Fe4Ru7CuSn4 (P-43m); DFT-r2SCAN; volume of the conventional unit cell 235.8 Å³; number of formula units Z 1